DFT results

rhombohedral InP2S6 (R3) by r2SCAN+rVV10 => enthalpy of formation -0.34 eV per atom
tetragonal Sc-Ni-In compound Sc4NiIn3 (P4/mmm), spins alternating (110) planes by r²SCAN => calculated density 5.850 g/cm^3, nearest-neighbor distance averaged over all atoms 2.975 Å
tetragonal HgNa2GeS4 (I-4) by r2SCAN+rVV10 => VB1–VB2 splitting 0.28 eV
LaAs2P3 (P21/m) by HSE06 with spin–orbit coupling => undoped Seebeck coefficient at room temperature in the density-of-states scattering model 24 uV/K, undoped Seebeck coefficient at 600 K in the density-of-states scattering model -44 uV/K, undoped Seebeck coefficient at 900 K in the density-of-states scattering model -39 uV/K
AlP0.75As0.25/Ge heterojunction, (110) orientation, at the in-plane lattice constant of Ge by HSE06 with spin–orbit coupling => barrier height for holes going from AlP0.75As0.25 to Ge -1.476 eV, computed band gap E_g of AlP0.75As0.25 1.984 eV, computed band gap E_g of Ge 0.716 eV
orthorhombic SrGa2Ge (strontium gallium germanide) (Pnma) by r²SCAN => mean Sr Bader volume 19.9 Å3, mean Ga Bader volume 23.1 Å3, mean Ge Bader volume 25.6 Å3
trigonal La3Ga4Si6 (lanthanum gallium silicide) (P-3m1) by r²SCAN => mean imaginary part of the interband dielectric function from 800 to 2500 nm 31
KAgPuS3 (Cmcm) by r2SCAN+rVV10 => principal EFG component V_zz at the K site 0.48 ×10²¹ V/m², asymmetry parameter of the electric field gradient at K 0.00, K NQCC (absolute value) 0.699 MHz, highest-frequency K NQR line 0.349 MHz, principal EFG component V_zz at the Ag site -4.88 ×10²¹ V/m², asymmetry parameter of the electric field gradient at Ag 0.02
Ag3Ge5P6 (I-43m) by r²SCAN => first-neighbor distance r(Ge–P) 2.33 Å, first-neighbor distance r(Ag–P) 2.55 Å
KRh4Ga5 (P4/nmm) by r2SCAN+rVV10 => average volume per atom 19.2 Å³/atom
tetragonal FeInAs2O8 (I-4m2) by r2SCAN+U => mean Fe Bader volume 7.8 Å3, mean In Bader volume 10.4 Å3, mean As Bader volume 7.7 Å3, mean O Bader volume 13.0 Å3
trigonal Sr3Fe2PdO9 (strontium iron palladium oxide) (P-3m1) by r2SCAN+U => volume-normalized absorption cross section of a small nanosphere in water (400–700 nm) 18 μm²/μm³, volume-normalized absorption cross section of a small nanosphere in water (700–1350 nm) 13 μm²/μm³
LiAlSiS4 (Pnma) by r²SCAN => 58.4 nm reflectivity calculated with time-dependent DFT 13.5 %, 30.4 nm reflectivity calculated with time-dependent DFT 0.27 %, 1/α at 58.4 nm (TDDFT) 18.3 nm, 1/α at 30.4 nm (TDDFT) 325.5 nm, ratio of the absorption depth at 30.4 nm to that at 58.4 nm 17.7
orthorhombic VRuB2 (vanadium ruthenium boride) (Pmc21) by r²SCAN => Ru NQCC (absolute value) 72.3 MHz, highest-frequency Ru NQR line 19.4 MHz
Ti3TaIn2C2 (P3m1) by PET-MAD-S 1.6 (machine-learned potential) => frequency of the lowest Γ-point optical mode (negative values denote imaginary frequencies) 46.78 cm^-1
orthorhombic lithium hexafluorovanadate(III) by r2SCAN+U => spontaneous electric polarisation (P_s) 0.5 μC/cm2, upper bound on the polarization switching barrier 14.2 meV atom⁻¹